First-principles data

We ran PBEsol on CuTi (space group P$\bar{6}$m2) and found that its unit-cell volume (2 atoms) is 27.51 Å³.
When Bi$_{2}$MgF$_{12}$ (space group P$\bar{1}$) is calculated with PET-MAD-S 1.6+D3(BJ) (machine-learned potential), the unit-cell volume is 202.8 Å³ and the number of formula units Z is 1.
When BiSc$_{5}$Te$_{4}$ (space group Immm) is calculated with r2SCAN, the unit-cell volume (Z = 2) is 516.3 Å³ and the volume per atom is 25.82 Å³.
When calcite LuBO3 (space group R-3c) is calculated with PBE+D3(BJ), the unit-cell volume (hexagonal axes) is 342.2 Å³ and the number of atoms in the cell is 30.
When Y$_{8}$AsP$_{3}$S$_{4}$ (space group R$\bar{3}$m) is calculated with r2SCAN, the unit-cell volume (hexagonal axes, Z = 3) is 1071 Å³.
When chalcopyrite lithium indium telluride (space group I$\bar{4}$2d) is calculated with PBEsol, the unit-cell volume (Z = 4) is 518.3 Å³.
We ran LDA on simple cubic germanium (space group Pm$\bar{3}$m) and found that its unit-cell volume is 18.54 Å³, its number of atoms in the cell is 1 and its volume per atom is 18.54 Å³.
We ran r2SCAN+rVV10 on Ag2MgGeO4 (space group Pc) and found that its unit-cell volume is 217.1 Å³ and its number of atoms in the cell is 16.
When CoSrH$_{3}$ (space group Pm$\bar{3}$m) is calculated with r2SCAN, the unit-cell volume (5 atoms) is 50.25 Å³.
When In3Ga2AlP6 (space group Pm) is calculated with GFN1-xTB (tight binding), the unit-cell volume is 286.7 Å³ and the number of atoms in the cell is 12.
We ran PBE on Al$_{2}$Li$_{3}$Pd$_{3}$ (space group Pmm2) and found that its unit-cell volume (8 atoms) is 114.9 Å³ and its volume per atom is 14.36 Å³.
When Ru4GeSn3 (space group R3) is calculated with AM05, the unit-cell volume (hexagonal axes, 24 atoms) is 386.5 Å³ and the volume per atom is 16.11 Å³.
We ran r2SCAN on SnPt$_{4}$Sr$_{2}$Sb$_{3}$ (space group P$\bar{4}$m2) and found that its unit-cell volume is 232.4 Å³ and its number of formula units Z is 1.
We ran PBE+D4 on Li$_{3}$PSe$_{2}$S$_{2}$ (space group Fmm2) and found that its unit-cell volume (32 atoms) is 659.5 Å³.
When AlB2-type titanium diboride is calculated with LAK, the unit-cell volume (3 atoms) is 25.97 Å³.
When ZnCd$_{2}$MgTe$_{4}$ (space group Cm) is calculated with MACE-MPA-0+D3(BJ) (machine-learned potential), the unit-cell volume is 526.8 Å³, the number of atoms in the cell is 16 and the volume per atom is 32.93 Å³.